Calculated properties

Compound & Symmetry & Case & Theory & Result \\
\hline
orthorhombic scandium rhodium germanide Sc$_{3}$Rh$_{2}$Ge$_{3}$ & Cmcm & - & r2SCAN & ΔE$_{hull}$ 30 meV per atom; energy of cohesion 5.31 eV per atom; total DOS at the Fermi energy 0.46 per eV per atom; unrenormalized Sommerfeld coefficient γ$_{0}$ 8.64 mJ/(mol K²); mass density 6.61 g/cc \\
Ba2PtAs3 & Fmmm & - & r2SCAN+rVV10 & ΔE$_{hull}$ 77 meV per atom; energy of cohesion 4.32 eV per atom; total DOS at the Fermi energy 0.43 per eV per atom; unrenormalized Sommerfeld coefficient γ$_{0}$ 6.06 mJ/(mol K²); mass density 7.09 g/cc; ΔH$_{f}$ (incl. SOC) -1.017 eV per atom \\
rhombohedral hafnium zirconium carbide Hf$_{2}$ZrC$_{2}$ & R$\bar{3}$m & - & r2SCAN & vibrational entropy at 50 K 8.0 J/(mol K); vibrational entropy at 100 K 32.0 J/(mol K); vibrational entropy at 200 K 77.5 J/(mol K); vibrational entropy at 298 K 114.0 J/(mol K); vibrational entropy at 600 K 190.5 J/(mol K); vibrational entropy at 1000 K 251.5 J/(mol K) \\
ZnNi2AuN & P4/mmm & on the lattice of MgNi2AuN & PBEsol+DMFT & electronic specific-heat coefficient γ 7.220 mJ/(mol K²) \\
monoclinic intermetallic Y$_{3}$PdGa$_{3}$ & C2/m & - & r2SCAN & ΔE$_{hull}$ 16 meV per atom; energy of cohesion 4.39 eV per atom; total DOS at the Fermi energy 0.49 per eV per atom; unrenormalized Sommerfeld coefficient γ$_{0}$ 8.05 mJ/(mol K²); mass density 6.23 g/cc \\
Ag4Au3Sn2 & C2/m & - & r2SCAN & ΔE$_{hull}$ 81 meV per atom; energy of cohesion 3.15 eV per atom; total DOS at the Fermi energy 0.28 per eV per atom; unrenormalized Sommerfeld coefficient γ$_{0}$ 6.03 mJ/(mol K²); mass density 12.17 g/cc; ΔH$_{f}$ (incl. SOC) 0.000 eV per atom \\
CeCuPb & P63/mmc & - & r2SCAN & ΔE$_{hull}$ 45 meV per atom; energy of cohesion 4.01 eV per atom; total DOS at the Fermi energy 0.13 per eV per atom; unrenormalized Sommerfeld coefficient γ$_{0}$ 0.90 mJ/(mol K²); mass density 9.02 g/cc; ΔH$_{f}$ (incl. SOC) -0.467 eV per atom \\
orthorhombic CeCmPo$_{6}$ & Amm2 & - & r2SCAN+rVV10 & energy of cohesion 3.80 eV per atom; total DOS at the Fermi energy 0.33 per eV per atom; unrenormalized Sommerfeld coefficient γ$_{0}$ 0.94 ×10⁻⁴ k_B/K per atom; mass density 9.94 g/cc; M$_{tot}$ 0.00 μB per formula unit; ΔH$_{f}$ (incl. SOC) -0.811 eV per atom \\
hexagonal Hf$_{6}$Si$_{2}$B & P$\bar{6}$2m & - & r2SCAN & ΔE$_{hull}$ 58 meV per atom; energy of cohesion 6.61 eV per atom; total DOS at the Fermi energy 0.44 per eV per atom; unrenormalized Sommerfeld coefficient γ$_{0}$ 9.36 mJ/(mol K²); mass density 11.77 g/cc; ΔH$_{f}$ (incl. SOC) -0.649 eV per atom \\
monoclinic ordered NiSe$_{1.5}$S$_{0.5}$ & C2/m & 2D sheet, 1L & PBEsol+DMFT & electronic specific-heat coefficient γ 2.499 mJ/(mol K²) \\
monoclinic intermetallic Ca$_{2}$Rh$_{2}$Sn & C2/c & - & r2SCAN & ΔE$_{hull}$ 3 meV per atom; energy of cohesion 4.32 eV per atom; total DOS at the Fermi energy 0.41 per eV per atom; unrenormalized Sommerfeld coefficient γ$_{0}$ 4.80 mJ/(mol K²); mass density 6.07 g/cc; ΔH$_{f}$ (incl. SOC) -0.660 eV per atom \\
monoclinic praseodymium bismuth selenide PrBi$_{3}$Se$_{6}$ & P2$_{1}$/m & - & r2SCAN+rVV10, harmonic & first phonon bandgap edge ratio f$_{upper}$/f$_{lower}$ from vdW-corrected r2SCAN (1 when no gap exists) 1; zero-point energy (ZPE) calculated with r2SCAN 20.4 meV per atom; r2SCAN vibrational entropy at 298 K 444 J/(mol K) \\